Simulation summary

Formula	Symmetry	Theory	Unit cell volume [Å³]	Number of formula units Z	Volume per atom [Å³]
K2SrPb2Se4	C2/m	r²SCAN	600.7	2	33.37